Crystal  Symmetry  Functional  Bulk modulus [GPa]
NbWMo2B4  Amm2  DFT (r2SCAN)  319